DFT results

At the r2SCAN meta-GGA level, BaSeO4 (I41/a, #88) shows a mean phonon frequency (Ba) of 94 cm-1, a mean phonon frequency (Se) of 336 cm-1 and a mean phonon frequency (O) of 426 cm-1.
According to phonons alone in r2SCAN, at 300 K, Ti2ReB2 (P4/mbm) has a mean free path of electrons at 300 K in r2SCAN of 18.4 nm.
According to PBE0, N vacancy in Si2N2O (Cmc21) (remark: v_N(0) can rearrange into a lower defect; v_N can rearrange into a lower defect) has a transition level above valence band (+1/0) of 3.39 eV and a transition level above valence band (0/-1) of 4.00 eV.
At the HSE06 hybrid DFT level, substitutional C on the Al site adjacent to a H interstitial in α-Al2O3 (R-3c, #167) shows a binding energy (positive if they attract) (Fermi level at mid-gap) of 2.40 eV and a binding energy (positive if they attract) (between neutral defects) of 5.11 eV.